Simulation summary

Task: estimate the r2SCAN result for HgTi2O5 (space group Cmcm).
Answer: magnetic moment per atom 0.00 μ_B/atom

Task: estimate the optB88-vdW result for MgMnO8W2 (space group P-1) (SL with (m, n) = (2, 2)) (remark: not the ground state).
Answer: magnetic moment per atom 0.42 μ_B/atom

Q: What does r2SCAN+U give for LiTlUBr$_6$ (space group No. 163)?
A: The magnetic moment per atom is 0.22 μ_B/atom.

Q: What does r2SCAN give for FeNi$_{15}$Cu$_4$ (space group No. 85) (remark: the magnetic order is undecided)?
A: The magnetic moment per atom is 0.68 μ_B/atom.